## Fe5CoNi [Cm]
PET-OMat-S (machine-learned potential) results
bulk modulus K: 166 GPa

## tetragonal AuCu₃Hg₄ [P4/mmm], on the lattice of AuCu3Zn4
r²SCAN results
density of states N(E) averaged over approximately EF ± 0.2 eV: 0.216 states/eV per atom

## orthorhombic Ca₂IrRuSn₄ [Amm2]
r²SCAN results
shear modulus G: 40.0 GPa
elastic modulus (E): 103 GPa
Poisson's ratio: 0.29
D_calc: 7.90 g/cm^3
bulk modulus: 79.7 GPa
A^U: 0.95

## monoclinic Al₃In₂N₅ [C2/m], +2% biaxial strain in the (001) plane, other dimensions held
GGA-PBEsol results
calculated lowest direct bandgap: 1.907 eV